Simulation summary

Formula & Space group & Method & Result \\
\hline
trigonal Au$_{2}$BaLaZn$_{2}$ & P$\bar{3}$m1, no. 164 & r2SCAN & ΔE$_{f}$ -0.66 eV/atom \\
Sc4Co2Pt & R-3m & r2SCAN & minimum scandium–cobalt bond distance d$_{min}$ 2.67 Å; minimum scandium–platinum bond distance d$_{min}$ 2.78 Å \\